Simulation summary

Ni2HfGa intermetallic in Fm-3m by r2SCAN => incompressibility 176 GPa